DFT results

Q: What does PBEsol give for Y₂Au₂In (Cmmm)?
A: The unit-cell volume is 228.7 Å³ and the number of atoms in the cell is 10.

Task: estimate the LDA result for LiScS2 (I41/amd).
Answer: unit cell volume (Z = 4) 266.3 Å³ and volume per atom 16.64 Å³

Q: What does r2SCAN+rVV10 give for KNa₂PO₄ (I4̄2m)?
A: The conventional cell volume (Z = 2) is 217.4 Å³.

Q: What does PBE give for KMg2NiH8 (P-3m1)?
A: The unit cell volume is 135.6 Å³, the number of atoms in the cell is 12 and the volume per atom is 11.30 Å³.

Q: What does r2SCAN give for Sr₂Ni₉B₆ (R3̄c)?
A: The unit cell volume (hexagonal axes, 102 atoms) is 1192 Å³ and the volume per atom is 11.69 Å³.

Task: estimate the LDA result for Y₂Pd₃ZnSi₄ (P4̄m2).
Answer: unit cell volume 163.5 Å³ and number of atoms in the cell 10

Q: What does r2SCAN give for C14 YOs₂ (P6₃/mmc)?
A: The cell volume (Z = 4) is 214.6 Å³ and the volume per atom is 17.88 Å³.

Task: estimate the r2SCAN result for ZnBe₃Te₄ (P4̄3m).
Answer: cell volume V (8 atoms) 192.8 Å³

Task: estimate the r2SCAN result for Nb₄MoO₁₃ (Pm).
Answer: unit cell volume 253.1 Å³, number of atoms in the cell 18 and volume per atom 14.06 Å³

Q: What does PBE give for Nd2Au2Bi (P4/mbm)?
A: The volume of the conventional unit cell is 268.0 Å³ and the number of formula units Z is 2.

Task: estimate the MACE-MPA-0 (machine-learned potential) result for Cu₅Zn₂Al (I4/mmm).
Answer: unit cell volume 203.9 Å³, number of formula units Z 2 and volume per atom 12.75 Å³

Q: What does r2SCAN+rVV10 give for LiPaBr₆ (C2)?
A: The volume of the conventional unit cell is 502.2 Å³ and the number of atoms in the cell is 16.